With r²SCAN, we obtain for K4BaSi3O9 (Ama2) a distance to the convex hull of 0.0 meV/atom, a cohesive energy per atom of 5.40 eV per atom and a ρ of 3.20 g/cm^3.

With r²SCAN, we obtain for CsSc(SO$_4$)$_2$ (#164) a distance to the convex hull of 8 meV/atom, a cohesive energy per atom of 5.00 eV per atom and a ρ of 2.99 g/cm^3. As measured, CsSc(SO4)2 (trigonal, anhydrous alum type, P321) has a density of 3.065 g/cm³ (293 K, pycnometry).

Calculations on Ba2NiNpS5 (Cmc21) with r²SCAN+rVV10 yield a distance to the convex hull of 27 meV/atom, a cohesive energy per atom of 5.13 eV per atom, a ρ of 5.28 g/cm^3 and a formation energy with SOC of -1.828 eV per atom.

With r²SCAN, we obtain for Y$_2$(CN$_2$)NI (#65) a distance to the convex hull of 5 meV/atom, a cohesive energy per atom of 5.86 eV per atom, a ρ of 5.00 g/cm^3 and a formation energy with SOC of -1.355 eV per atom.

With r²SCAN+U, we obtain for Li$_2$Ni$_3$F$_8$ (#12) a distance to the convex hull of 41 meV/atom and a ρ of 3.92 g/cm^3.

With r²SCAN+U, we obtain for inverse spinel nickel aluminum oxide (#74) a distance to the convex hull of 61 meV/atom and a ρ of 4.43 g/cm^3. In the lab, NiAl2O4 (spinel, Fd-3m) shows a density of 4.45 g/cm³.

With r²SCAN, we obtain for iron(II) disulfide (#12) a distance to the convex hull of 95 meV/atom, a cohesive energy per atom of 3.95 eV per atom and a ρ of 4.77 g/cm^3. As measured, FeS2 (Pa-3) has a cohesive energy of 1152.1 kJ/mol (standard enthalpy of atomisation at 298 K). As measured, FeS2 (pyrite, Pa-3) has a density of 5.02 g/cm³.

With r²SCAN+rVV10, we obtain for AcAgSeS (#166) a distance to the convex hull of 64 meV/atom, a cohesive energy per atom of 4.76 eV per atom, a ρ of 6.86 g/cm^3 and a formation energy with SOC of -1.558 eV per atom.